Simulation summary

With PBEsol+DMFT, we obtain for trigonal C3HfMo2 [P-3m1] an electronic heat capacity coefficient γ of 8.406 mJ/(mol K²). Calculations on tetragonal Pd6SbSc [P4/mmm] with PBEsol+DMFT yield an electronic heat capacity coefficient γ of 7.328 mJ/(mol K²). Calculations on orthorhombic HfNb4Ta3 [Cmmm] with PBEsol+DMFT yield an electronic heat capacity coefficient γ of 33.856 mJ/(mol K²). With PBEsol+DMFT, we obtain for tetragonal Co2PdPt5 [I4/mmm] (+1.2% axial strain in the [001] direction) an electronic heat capacity coefficient γ of 195.36 mJ/(mol K²). With PBEsol+DMFT, we obtain for hexagonal Ag2CoNi [P-6m2] an electronic heat capacity coefficient γ of 102.24 mJ/(mol K²). With PBEsol+DMFT, we obtain for monoclinic Co2HfNb2Si4Ti [Cm] an electronic heat capacity coefficient γ of 15.76 mJ/(mol K²). Calculations on the trigonal LiTe2Ti (11-20) surface [P-3m1] (film thickness 9.7 Å) with PBEsol+DMFT yield an electronic heat capacity coefficient γ of 8.524 mJ/(mol K²). With PBEsol+DMFT, we obtain for Heusler AlCo2Ti (+2.4% (001) biaxial strain) an electronic heat capacity coefficient γ of 17.324 mJ/(mol K²).